Calculated properties

According to r²SCAN with HSE06 band edges, O vacancy in Mg2(BO3)F in Pnma (site 4c at 0.03 0.25 0.86, in the growth that favours it most) (remark: further charges may be stable) has a formation energy (charge +2, Fermi level at VBM) of -4.09 eV, a formation energy (charge +1, Fermi level at VBM) of -1.30 eV, a formation energy (charge 0, Fermi level at VBM) of 2.10 eV, a formation energy (charge -1, Fermi level at VBM) of 8.35 eV and a formation energy (charge -2, Fermi level at VBM) of 14.65 eV.